Calculated properties

AgMo6S8 [R-3, no. 148], neutral Ag vacancy (VAg), Ag-rich conditions | r2SCAN | formation energy of the unrelaxed defect: 0.36 eV | change in net magnetic moment: 0.0 μ_B
VSiP [C2/m, no. 12], neutral Si vacancy (Vac_{Si}), Si-rich conditions | r2SCAN | formation energy of the unrelaxed defect: 1.27 eV | change in net magnetic moment: 0.0 μ_B
Pr2O3 [Ia-3, no. 206], neutral Pr vacancy (VPr), 24d site (0.28, 0, 0.25), Pr-rich conditions | r2SCAN | formation energy of the unrelaxed defect: 14.86 eV | change in total magnetic moment excluding 4f moments: 1 μ_B
ZnAlON [Pmc21], neutral Al vacancy, Al-rich | r2SCAN | formation energy of the unrelaxed defect: 11.05 eV | change in net magnetic moment: 1 μ_B
Y2Rh4GaSi3 [P-4m2, no. 115], neutral Si vacancy (VSi), Wyck. 1d, frac. coords [0, 0, 0.5], Si-rich regime | r2SCAN | formation energy of the unrelaxed defect: 2.08 eV | change in net magnetic moment: 0.0 μ_B
Mg7Al22O40 [Cm, no. 8], neutral O vacancy (VO), under O-rich growth conditions, 2a site at x = 0.49, y = 0, z = 0.43 | r2SCAN | formation energy of the unrelaxed defect: 6.89 eV | change in net magnetic moment: 0.0 μ_B
Zr3O [R-3c, no. 167], neutral Zr vacancy (VZr), Zr-rich conditions | r2SCAN | formation energy of the unrelaxed defect: 3.33 eV | change in net magnetic moment: 0.0 μ_B
columbite-type ZnV2O6, neutral O vacancy (Vac_{O}), 8d site (0.25, 0.36, 0.4), O-rich conditions | r2SCAN | formation energy of the unrelaxed defect: 4.73 eV | change in net magnetic moment: 2 μ_B